Simulation summary

r2SCAN run on Ba3Y2Cu2PtO10 [No. 12], at 600 K finished: 3rd-order/2nd-order force ratio in percent for thermal displacements with classical statistics = 22, four-phonon percentage of the total scattering rate of heat-carrying phonons = 12, tunnelling contribution as a percentage of thermal conductivity = 25
r2SCAN run on ZrGe [No. 62], at 600 K finished: 3rd-order/2nd-order force ratio in percent for thermal displacements with classical statistics = 19, four-phonon percentage of the total scattering rate of heat-carrying phonons = 13, tunnelling contribution as a percentage of thermal conductivity = 3